{"compound": "Mn5Fe3C4(100) surface", "space_group": "Amm2", "method": "r2SCAN", "surface formation energy [J/m2]": 2.3}
{"compound": "BaZnAlSi2(100) surface", "space_group": "I-4m2", "system": "4.4 Å thick film", "method": "HSEsol", "remark": "doubtful: it includes the strain energy of another functional's geometry", "surface formation energy [J/m2]": 0.9}